| compound | method | remark | interface separation energy [J m-2] |
|---|---|---|---|
| W2C(101) [Pbcn] on top of HfO2(101) [P4_2/nmc] | r2SCAN+rVV10 | this method failed a lab check: work of separation | 1.98 |